With r2SCAN meta-GGA, we obtain for Pd8In2As (P4/mmm) a 4s orbital population per As atom (occupied states) of 1.6, an occupied As 4s band centre relative to E$_F$ of -12.32 eV, a 4p orbital population per As atom (occupied states) of 3.4 and an occupied As 4p band centre relative to E$_F$ of -4.84 eV.